Calculated properties

Compound & Symmetry & Functional & Result \\
\hline
La2Pt6Sb & C2/m & DFT-r2SCAN & elastic modulus c11 205 GPa; elastic modulus c12 112 GPa; elastic modulus c13 117 GPa; elastic modulus c22 233 GPa; elastic modulus c23 122 GPa; elastic modulus c33 209 GPa \\
LaRh2As2 & P4/nmm & DFT-r2SCAN & elastic modulus c11 206 GPa; elastic modulus c12 88.8 GPa; elastic modulus c13 119 GPa; elastic modulus c33 214 GPa; elastic modulus c44 66.8 GPa; elastic modulus c66 35.1 GPa \\
Y3RhPt2ZnIn2 & Amm2 & DFT-r2SCAN & elastic modulus c11 125 GPa; elastic modulus c12 88.2 GPa; elastic modulus c13 98.8 GPa; elastic modulus c22 163 GPa; elastic modulus c23 81.9 GPa; elastic modulus c33 148 GPa \\
FePd3Pt2 & Cmmm & DFT-r2SCAN & elastic modulus c11 275 GPa; elastic modulus c12 185 GPa; elastic modulus c13 180 GPa; elastic modulus c22 279 GPa; elastic modulus c23 183 GPa; elastic modulus c33 272 GPa \\
Y3Ni2Zn4 & C2/m & DFT-r2SCAN & elastic modulus c11 114 GPa; elastic modulus c12 74.4 GPa; elastic modulus c13 57.9 GPa; elastic modulus c22 133 GPa; elastic modulus c23 74.6 GPa; elastic modulus c33 105 GPa \\
CuRhTe4 & P2/m & r2SCAN+rVV10 & elastic modulus c46 3.5 GPa \\
Al4(P2S6)3 & C2 & r2SCAN+rVV10 and r2SCAN & elastic modulus c46 -1.8 GPa \\
HfZrZn & I4mm & DFT-r2SCAN & elastic modulus c11 178 GPa; elastic modulus c12 63.4 GPa; elastic modulus c13 93.5 GPa; elastic modulus c33 149 GPa; elastic modulus c44 98.7 GPa; elastic modulus c66 40.7 GPa \\